First-principles data

Within r2SCAN+rVV10, Pd(110) [Fm-3m] covered by Si3N4(10-10) [P31c] (remark: an idealized interface; this method failed its lab check) is found to have a clamped-ion inverse interface capacitance of -3.4 m²/F and a clamped-ion EOT penalty of -1.2 Å.
Pt(111) [Fm-3m] covered by Ga2O3(0001) [R-3c] was studied in r2SCAN+rVV10 (remark: an idealized interface; this method failed its lab check), where its clamped-ion inverse interface capacitance equals -2.1 m²/F and its clamped-ion EOT penalty equals -0.7 Å.
TaC(100) [Fm-3m] covered by Al2O3(01-12) [R-3c] was studied in r2SCAN+rVV10 (remark: an idealized interface; this method failed its lab check), where its clamped-ion inverse interface capacitance equals 1.2 m²/F and its clamped-ion EOT penalty equals 0.4 Å.